1. Y3HfP4 in Cmmm: r2SCAN meta-GGA convex hull distance ΔE_hull 12 meV atom⁻¹, cohesion energy 5.78 eV atom⁻¹, DOS at the Fermi level 0.19 per eV per atom, bare linear specific-heat coefficient γ_b 3.68 mJ/(mol K²), volumetric mass density 5.53 g cm⁻³, SOC-corrected formation energy -1.750 eV atom⁻¹
2. FeSn₂ in No. 12: r2SCAN meta-GGA convex hull distance ΔE_hull 196 meV atom⁻¹, cohesion energy 3.53 eV atom⁻¹, DOS at the Fermi level 0.52 per eV per atom, bare linear specific-heat coefficient γ_b 3.69 mJ/(mol K²), volumetric mass density 7.61 g cm⁻³, SOC-corrected formation energy 0.198 eV atom⁻¹
3. LaMnRuAs₂ in No. 119: r2SCAN meta-GGA convex hull distance ΔE_hull 102 meV atom⁻¹, cohesion energy 4.70 eV atom⁻¹, DOS at the Fermi level 0.45 per eV per atom, bare linear specific-heat coefficient γ_b 5.30 mJ/(mol K²), volumetric mass density 7.61 g cm⁻³
4. Sr₄LaMn₅O₁₃ in No. 10: r²SCAN+U convex hull distance ΔE_hull 41 meV atom⁻¹, DOS at the Fermi level 0.06 per eV per atom, bare linear specific-heat coefficient γ_b 3.2 mJ/(mol K²), volumetric mass density 5.59 g cm⁻³